Simulation summary

Cs2H4TeO6 (space group C2/c) / r2SCAN+rVV10 / theoretical E_gap 3.59 eV
NaTl2UCl6 (space group C2/m, #12) / r2SCAN+U / electron effective mass 0.62 m0